Calculated properties

tetragonal Ga1 Nb1 Pd1 in I4mm was studied in WC, where its density of states within about 0.2 eV of the Fermi level equals 0.397 states/eV per atom and its mean Fermi velocity equals 4.952 10⁵ m/s.

tetragonal Co2 Mg1 Mn1 in P4/mmm (-2.25% biaxial strain in the (001) plane, other dimensions held) was studied in TM, where its density of states within about 0.2 eV of the Fermi level equals 0.680 states/eV per atom, its mean Fermi velocity equals 2.444 10⁵ m/s, its spin polarisation near the Fermi level equals 57.44 %, its largest spin moment on one atom equals 2.033 μB, its energy relative to the unstrained cell equals 13.49 meV/atom and its mean in-plane stress, positive in tension equals -8.725 GPa.

Within AM05, orthorhombic C1 Co2 in Pnnm is found to have a density of states within about 0.2 eV of the Fermi level of 0.948 states/eV per atom.

Within r²SCAN, tetragonal In1 Sb1 Sn1 in I4mm is found to have a density of states within about 0.2 eV of the Fermi level of 0.512 states/eV per atom, a mean Fermi velocity of 10.02 10⁵ m/s, a shear modulus (Hill average) of 9.46 GPa, a Young's modulus (Hill average) of 25.49 GPa, an elastic constant C11 of 53.91 GPa and an elastic constant C12 of 35.35 GPa.

Within HSE, Sr3Zn4Si2 in C2/m (+2.25% biaxial strain in the (001) plane) is found to have a density of states within about 0.2 eV of the Fermi level of 0.349 states/eV per atom.

orthorhombic Ba3 O1 in Cmme was studied in SCAN+rVV10, where its density of states within about 0.2 eV of the Fermi level equals 1.076 states/eV per atom.

Within GGA-PBEsol, a (110) slab of tetragonal Nb1 Zn5 Zr4 in P4/mmm (4.8 Å film) is found to have a density of states within about 0.2 eV of the Fermi level of 1.110 states/eV per atom.

MgRuIn in Amm2 was studied in r²SCAN, where its density of states within about 0.2 eV of the Fermi level equals 0.371 states/eV per atom.